formula & symmetry & theory & remark & net moment [μB/formula unit] \\
\hline
Ga$_3$AlP$_4$ & I$\bar{4}$2m, #121 & HSE & - & 0.00 \\
Ni$_2$Ta$_2$O$_7$ & Ima2, #46 & PBE+U & - & 0.00 \\
FrCoF$_4$ & P$\bar{1}$, #2 & r2SCAN+U & - & 0.00 \\
SbVO$_4$ & I$\bar{4}$m2, #119 & r²SCAN & not the ground state & 1.99 \\
Li4Ag3Ge & Pmmn & r²SCAN & - & 0.00 \\
L12 FePt$_3$ & Pm$\bar{3}$m, #221 & r²SCAN & not the ground state & 4.71 \\
Pa2N2Po & I4/mmm & r²SCAN & the magnetic order is undecided & 2.0 \\
YMg$_{30}$CrO$_{32}$ & P4/mmm, #123 & r2SCAN+U & - & 4.99 \\